PBEsol predicts that rhombohedral Cd3Mg2Te5 [R3m] has a volume of the conventional unit cell (hexagonal axes) of 1017 Å³ and a number of formula units Z of 3.